DFT results

Calculations on ScFeRh4Al2 (space group P4/mmm) with r2SCAN yield an E_above_hull of 0.0 meV/atom, a cohesive energy (E_coh) of 5.65 eV atom⁻¹, a density of states at the Fermi level of 0.19 per eV per atom, a γ_band of 3.52 mJ/(mol K²) and a density of 8.39 g/cm³.

Calculations on Ba6IrAg3 (space group P21/c) with r2SCAN yield an E_above_hull of 38 meV/atom, a cohesive energy (E_coh) of 3.01 eV atom⁻¹, a density of states at the Fermi level of 0.61 per eV per atom, a γ_band of 14.3 mJ/(mol K²), a density of 5.31 g/cm³ and a SOC-corrected formation energy of -0.200 eV atom⁻¹.

With r2SCAN, we obtain for cubic YNiCuSn (space group F-43m) an E_above_hull of 122 meV/atom, a cohesive energy (E_coh) of 4.39 eV atom⁻¹, a density of states at the Fermi level of 0.39 per eV per atom, a γ_band of 3.68 mJ/(mol K²), a density of 7.94 g/cm³ and a SOC-corrected formation energy of -0.409 eV atom⁻¹.

With r2SCAN+rVV10, we obtain for monoclinic KPd2Bi2 (space group C2/m) an E_above_hull of 19 meV/atom, a cohesive energy (E_coh) of 3.34 eV atom⁻¹, a density of states at the Fermi level of 0.49 per eV per atom, a γ_band of 5.70 mJ/(mol K²), a density of 8.41 g/cm³ and a SOC-corrected formation energy of -0.325 eV atom⁻¹.

With r2SCAN, we obtain for tetragonal ZrRhIn5 (space group P4/mmm) an E_above_hull of 5 meV/atom, a cohesive energy (E_coh) of 3.70 eV atom⁻¹, a density of states at the Fermi level of 0.36 per eV per atom, a γ_band of 5.95 mJ/(mol K²) and a density of 8.42 g/cm³.

With r2SCAN, we obtain for orthorhombic GdRu2CP (space group Cmcm) an E_above_hull of 0.0 meV/atom, a cohesive energy (E_coh) of 6.28 eV atom⁻¹, a density of states at the Fermi level of 0.32 per eV per atom, a γ_band of 3.80 mJ/(mol K²) and a density of 9.08 g/cm³.

With r2SCAN, we obtain for monoclinic HfNbNiSi2 (space group C2/m) an E_above_hull of 27 meV/atom, a cohesive energy (E_coh) of 6.18 eV atom⁻¹, a density of states at the Fermi level of 0.46 per eV per atom, a γ_band of 5.45 mJ/(mol K²), a density of 8.67 g/cm³ and a SOC-corrected formation energy of -0.821 eV atom⁻¹.

Calculations on cubic NpB12 (space group Fm-3m) with r2SCAN yield an E_above_hull of 0.0 meV/atom, a cohesive energy (E_coh) of 6.31 eV atom⁻¹, a density of states at the Fermi level of 0.28 per eV per atom, a γ_band of 8.7 mJ/(mol K²), a density of 5.81 g/cm³ and a SOC-corrected formation energy of -0.263 eV atom⁻¹.

With r2SCAN, we obtain for Eu3Co2H12 (space group P-3m1) an E_above_hull of 0.0 meV/atom, a cohesive energy (E_coh) of 3.10 eV atom⁻¹, a density of states at the Fermi level of 0.32 per eV per atom, a γ_band of 12.9 mJ/(mol K²) and a density of 5.75 g/cm³.

Calculations on tetragonal Li2Mg3Ir2Al (space group P-4m2) with r2SCAN yield an E_above_hull of 2 meV/atom, a cohesive energy (E_coh) of 3.74 eV atom⁻¹, a density of states at the Fermi level of 0.29 per eV per atom, a γ_band of 5.36 mJ/(mol K²), a density of 6.86 g/cm³ and a SOC-corrected formation energy of -0.462 eV atom⁻¹.

Calculations on RhCu3Al4 (space group P4/mmm) with r2SCAN yield an E_above_hull of 53 meV/atom, a cohesive energy (E_coh) of 4.38 eV atom⁻¹, a density of states at the Fermi level of 0.33 per eV per atom, a γ_band of 6.16 mJ/(mol K²) and a density of 6.40 g/cm³.

With r2SCAN, we obtain for Cr2RuC (space group R3m) an E_above_hull of 70 meV/atom, a cohesive energy (E_coh) of 5.15 eV atom⁻¹, a density of states at the Fermi level of 0.73 per eV per atom, a γ_band of 6.88 mJ/(mol K²) and a density of 8.40 g/cm³.